First-principles data

| crystal | space group | case | expt. | functional | remark | result |
|---|---|---|---|---|---|---|
| Al3ScO6 | Cm | biaxially strained by +3.6% in the (100) plane | - | DFT-PBEsol | - | direction-averaged hole mass mh (harmonic mean) 4.453 m₀; E_strain 22.93 meV per atom; average in-plane stress (σxx + σyy)/2 (tensile > 0) 9.752 GPa |
| chalcopyrite lithium gallium telluride | I-42d | - | - | optB88-vdW | - | direction-averaged hole mass mh (harmonic mean) 0.316 m₀ |
| Ge2STe | R3m | - | - | DFT (LDA) | - | direction-averaged hole mass mh (harmonic mean) 0.106 m₀ |
| zinc germanium nitride | R-3m | - | - | DFT (LDA) | - | direction-averaged hole mass mh (harmonic mean) 0.618 m₀; Hill shear modulus 110.9 GPa; Young's modulus (Voigt–Reuss–Hill average) 286.8 GPa; stiffness matrix element C11 472.0 GPa; stiffness matrix element C12 135.4 GPa |
| Al4PAs3 | R3m | - | - | PBE+D3 | - | direction-averaged hole mass mh (harmonic mean) 0.269 m₀ |
| Ti2SnBa3O9 | P4/mmm | - | - | RPBE | doubtful | direction-averaged hole mass mh (harmonic mean) 1.174 m₀ |
| B2NP | I-42d | biaxially strained by +1.5% in the (110) plane, cell otherwise fixed | - | DFT-PBEsol | - | direction-averaged hole mass mh (harmonic mean) 0.599 m₀; E_strain 7.318 meV per atom; average in-plane stress (σxx + σyy)/2 (tensile > 0) 9.033 GPa |
| Sn3Si3N8 | Pm | biaxially strained by +1.2% in the (010) plane | - | DFT-PBEsol | doubtful | direction-averaged hole mass mh (harmonic mean) 1.910 m₀ |
| Bi2SSeTe | - | sheet | - | DFT-r2SCAN | doubtful | direction-averaged hole mass mh (harmonic mean) 0.426 m₀ |
| rock-salt lead selenide | Fm-3m | uniaxial ε_[001] = +4.5%, ε⊥ = 0 | unstrained PbSe (Fm-3m): hole mass 0.34 m_e (weighted average) | DFT-PBEsol | doubtful: the gap is so narrow that the bands may be inverted | direction-averaged hole mass mh (harmonic mean) 0.109 m₀ |
| AlGaP2 | P-4m2 | biaxially strained by +2% in the (001) plane, cell otherwise fixed | - | WC | - | direction-averaged hole mass mh (harmonic mean) 0.283 m₀; E_strain 9.390 meV per atom; average in-plane stress (σxx + σyy)/2 (tensile > 0) 3.498 GPa |
| Al3GaN4 | I-42m | biaxially strained by -3% in the (100) plane | - | AM05 | doubtful | direction-averaged hole mass mh (harmonic mean) 0.643 m₀ |